Simulation summary

Q: What does HSEsol give for ScZn<sub>2</sub> in P6/mmm, hexagonal?
A: The volume of the conventional unit cell (Z = 1) is 50.93 Å³ and the volume per atom is 16.98 Å³.

Q: What does SG4 give for YCo2Ge2 in P4/nmm?
A: The volume of the conventional unit cell (Z = 2) is 152.1 Å³.